Computed values

compound, space group, method, result
PdRb2AsP, P21/m, DFT-r2SCAN, cell volume (10 atoms) 299.2 Å³
TiHf5N6, C2/m, DFT-r2SCAN, cell volume (24 atoms) 271.2 Å³; volume per atom 11.30 Å³
antimony(III) telluride (Sb2Te3), R-3m, PET-OMAD-S+D3(BJ) (machine-learned potential), "cell volume (hexagonal axes, 15 atoms) 444.2 Å³"
MnCuNaSe2, P3m1, DFT-PBEsol, cell volume (5 atoms) 101.6 Å³
Ti2ReIr2CoAl2, P-4m2, DFT-r2SCAN, cell volume (8 atoms) 111.0 Å³; volume per atom 13.87 Å³
AlCoRhHf, P4mm, DFT-PBEsol, cell volume (Z = 1) 57.02 Å³
B2 titanium aluminide, Pm-3m, HSEsol, cell volume (Z = 1) 30.96 Å³; volume per atom 15.48 Å³
C, Ia-3, DFT-PBE, cell volume 89.72 Å³; number of atoms in the cell 16
cubic indium nitride, -, PET-OMat-S (machine-learned potential), cell volume 128.8 Å³; number of atoms in the cell 8
Sc3As2Se, P-3m1, PET-OMat-S (machine-learned potential), cell volume 124.2 Å³; number of atoms in the cell 6; volume per atom 20.71 Å³
Cd4TeS3, P-43m, DFT-r2SCAN, cell volume 221.6 Å³; number of formula units Z 1; volume per atom 27.70 Å³
Ga6InP5As2, R3m, GFN1-xTB (tight binding), "cell volume (hexagonal axes, 42 atoms) 971.8 Å³"
cesium magnesium bromide (CsMgBr3), P63/mmc, MS-PBEl, cell volume (Z = 2) 368.3 Å³
sodium orthovanadate (Na3VO4), P-421c, DFT-r2SCAN, cell volume (16 atoms) 205.0 Å³
zirconium diselenide (ZrSe2), P21/m, DFT-HSE06, cell volume 139.9 Å³; number of formula units Z 2
ordered In0.75Al0.25As, P3m1, MACE-MPA-0 (machine-learned potential), cell volume 224.3 Å³; number of atoms in the cell 8